Al2SiO5 (sillimanite, Reuss average from single-crystal constants) by measurement -> bulk modulus 166.4 GPa
RbCl by measurement -> bulk modulus 15.6 GPa
SrTiO3 (Pm-3m, cubic perovskite, adiabatic) by measurement -> bulk modulus 174 GPa
Dy (hexagonal, adiabatic, from single-crystal elastic constants, Voigt average, 573 K) by measurement -> bulk modulus 39.7 GPa
Ni (cubic, derived from single-crystal elastic constants, 300 K) by measurement -> bulk modulus 183.6 GPa